Computed values

| crystal | symmetry | theory | remark | result |
|---|---|---|---|---|
| orthorhombic NaAlF4(010)/monoclinic BiO2(100) stack | - | r2SCAN+rVV10 | - | work of separation 0.603 J/m²; shortest distance across 2.18 Å; interface dipole 0.701 eV |
| monoclinic La4IrPS2 | No. 10 | r2SCAN+rVV10 | - | electrons per atom (filled shells, P 3p) 3.8; band centre from the Fermi level (filled shells, P 3p) -2.47 eV; electrons per atom (filled shells, S 3p) 4.6; band centre from the Fermi level (filled shells, S 3p) -4.23 eV |
| monoclinic In2Al2N3As | No. 8 | DFT (LDA) | doubtful: it includes the strain energy of another functional's geometry | formation energy -0.54 eV per atom |
| BiRh3Te2 | Cmcm | r2SCAN+rVV10 | - | density 10.68 g/cm³; energy above competing phases 47 meV/atom; cohesive energy 4.48 eV/atom; states at Fermi level 0.56 per eV per atom |
| rhombohedral NiPt2Sn4 | No. 166 | DFT-r2SCAN | - | shear modulus 43.7 GPa; Young's modulus 117 GPa; Poisson ratio 0.34; density 10.8 g/cm³; hydrostatic bulk modulus 119 GPa; universal anisotropy index 0.39 |
| Y6Al3O | Cmc21 | DFT-r2SCAN | - | mean Bader charge (Y) 1.24 e; mean Bader charge (Al) -1.98 e; mean Bader charge (O) -1.51 e |
| triclinic In4SiGe3O14 | No. 1 | DFT-HSE06 | - | highest zone-centre vibration of the computed cell 1129 cm⁻¹ |
| monoclinic K2TlPdF6 | No. 12 | DFT-HSE06 | - | calculated band gap 2.07 eV |